DFT results

BaAuAs in P6_3/mmc by HSEsol => unit cell volume (6 atoms) 159.2 Å³